| Formula | Space group | Theory | Formation energy per atom [eV/atom] |
|---|---|---|---|
| monoclinic Ta3Th2Si4 | #14 | DFT (r2SCAN) | -0.68 |